orthorhombic MnGdTlSe3 in #63 | r²SCAN+rVV10 | Mn-site Vzz -3.41 ×10²¹ V/m² | η of the EFG at Mn 0.17 | Mn quadrupolar coupling constant CQ (absolute value) 27.2 MHz | maximum manganese nuclear quadrupole resonance (NQR) frequency 8.11 MHz
Zn2MnPN4 in Fmm2, Si substituting for P, 1 in 4 | DFT-r2SCAN (remark: doubtful) | total spin magnetic moment of the cell 0.315 μB | largest single-site spin moment (m_max) 3.465 μB
Pa-3 CuS2(100) covered by I41/amd Mo2N(001) | r²SCAN+rVV10 | ideal work of separation (W_sep) 2.28 J/m^2 | shortest nearest-neighbour distance across the interface 2.40 Å | work function difference (Mo2N minus CuS2) -1.47 eV
tetragonal Ga4Pb4GeS12 in #114 | DFT-r2SCAN | E_f -0.73 eV/atom
orthorhombic K2As3 in #69 | r²SCAN+rVV10 | me* along a 0.75 m_0 | electron effective mass along c 0.94 m_0 | electron m* (∥ b) 4.3 m_0
LaUCd2Sb2O2 in P4mm | DFT-HSE06 | calculated smallest direct band-gap energy Eg,dir 0.68 eV
C8H8Br2CoN2S2 in C2/c | r²SCAN+rVV10 | Pugh ratio (K/G) 1.93 | speed of longitudinal sound waves 3.69 km s⁻¹ | transverse speed of sound 2.04 km s⁻¹ | Debye-averaged speed of sound 2.27 km s⁻¹ | ΘD 289 K | κL,min 0.79 W/mK
rhombohedral GaCoCr2O6 in #146, substitutional Cd impurity at the Co site, 1/4 substitution | DFT-r2SCAN | average distance from the dopant site to its 6 nearest neighbors 2.245 Å
La2CuInSe5 in Pnma | DFT-r2SCAN | splitting of the top two valence bands 0.00 eV
Sr2BiAlSe5 in Cmc21, at 300 K | r²SCAN+rVV10 | median phonon MFP for thermal transport 15 nm | median heat-carrier speed 1.6 km s⁻¹ | τ_median of heat-conducting phonons 9.2 ps
orthorhombic GaFe2YC in #63 | DFT-r2SCAN | EF-referenced center of mass of the occupied Ga 4p partial DOS -2.84 eV | occupation n_2p per C atom 3.3 | EF-referenced center of mass of the occupied C 2p partial DOS -3.22 eV
rhombohedral ReRaF6 in #166 | DFT-r2SCAN | hole effective mass in the ab plane 36 m_0 | effective hole mass along the crystallographic c axis 34 m_0